Computed values

Within HISS, LuTiSn intermetallic (space group P4/nmm) is found to have a volume of the unit cell of 137.5 Å³, a number of atoms in the cell of 6 and a volume per atom of 22.91 Å³. Within r2SCAN+U, BeNiO2 (beryllium nickel oxide) (space group Fdd2) is found to have a volume of the unit cell (Z = 8) of 279.0 Å³. Within r²SCAN, Ru2NiPtSi2 (space group P4/mmm) is found to have a volume of the unit cell of 76.25 Å³ and a number of atoms in the cell of 6. iron(II) chloride (space group Pnn2) was studied in GGA-PBEsol, where its volume of the unit cell (6 atoms) equals 115.3 Å³. TiNi2Al intermetallic (space group Fm-3m) was studied in HSE, where its volume of the unit cell equals 199.5 Å³ and its number of atoms in the cell equals 16. ZrScPd4Zn6 (space group I4mm) was studied in r²SCAN, where its volume of the unit cell equals 371.8 Å³ and its number of formula units Z equals 2. Within r²SCAN, CaScZr2N4 (calcium scandium zirconium nitride) (space group Imma) is found to have a volume of the unit cell of 397.1 Å³, a number of formula units Z of 4 and a volume per atom of 12.41 Å³. Within PBE+U, EuSb2S4 (space group Pnma) is found to have a volume of the unit cell of 690.5 Å³ and a number of atoms in the cell of 28. Within r2SCAN+U, CaFeRuO4 (calcium iron ruthenium oxide) (space group Pnma) is found to have a volume of the unit cell (28 atoms) of 303.0 Å³ and a volume per atom of 10.82 Å³. Within MACE-MPA-0 (machine-learned potential), PtAg5 (space group P-3m1) is found to have a volume of the unit cell of 104.1 Å³, a number of formula units Z of 1 and a volume per atom of 17.36 Å³. TaAlAg4 intermetallic (space group F-43m) was studied in r²SCAN, where its volume of the unit cell (24 atoms) equals 425.1 Å³ and its volume per atom equals 17.71 Å³. ScInTe2H2 (space group Pmm2) was studied in SevenNet-l3i5 (machine-learned potential) (remark: doubtful: it relaxed to a cell whose proportions differ from the given one's by over 8%), where its volume of the unit cell equals 119.3 Å³ and its number of atoms in the cell equals 6. CuHf2Sb3 (copper hafnium antimonide) (space group P-4m2) was studied in rev-vdW-DF2, where its volume of the unit cell (6 atoms) equals 133.2 Å³. IrO2 (space group P42/mnm) was studied in SCAN+rVV10, where its volume of the unit cell (Z = 2) equals 63.35 Å³. Within LDA+U, Au2CaSiTe4 (space group I-42m) is found to have a volume of the unit cell of 492.4 Å³, a number of atoms in the cell of 16 and a volume per atom of 30.77 Å³. LiNpSn2Cl8 (lithium neptunium tin chloride) (space group P-1) was studied in r2SCAN+U, where its volume of the unit cell equals 350.4 Å³ and its number of atoms in the cell equals 12.